First-principles data

compound & space group & method & remark & result \\
\hline
KPtO2 & P2/m & r²SCAN & - & total spin moment 0.00 μB per formula unit \\
Ba$_2$MnO$_6$Sn & P-3m1 & AM05+U & another spin order may be lower & magnetic moment 3.0 μB/formula unit \\
Ca$_3$Hf$_3$N$_8$Ta & R-3m & r²SCAN & - & magnetic moment per formula unit 0.87 μB \\
CoCuAl & P4/nmm & optB88-vdW & another spin order may be lower & magnetic moment 1.23 μB per formula unit \\
(NH$_4$)$_2$CrF$_5$·6H$_2$O & P-3c1 & r²SCAN+U+rVV10 & - & net moment 3.00 μB per formula unit \\
BiIrO3 & Cc & r²SCAN+rVV10 & - & magnetic moment 0.00 μB/formula unit \\
irarsite (AsIrS) & P2$_1$3 & r²SCAN & - & magnetic moment 0.00 μB/formula unit \\
PtV$_2$ & P4/nmm & PBE & - & total spin moment 0.00 μB per formula unit \\
AgCo$_2$O$_8$V$_3$ & P-1 & r²SCAN & another spin order may be lower & total spin moment per formula unit 2.00 μB \\
chromium selenide bromide (CrSeBr) & Pmmn & LDA & - & net moment 3.0 μB per formula unit \\
Ag$_5$Au$_5$Rb$_2$ & Pmmm & r²SCAN & - & magnetic moment 0.00 μB per formula unit \\
HgLiNbO$_6$Ti & Pc & HSE06 & - & total spin moment 0.00 μB/formula unit \\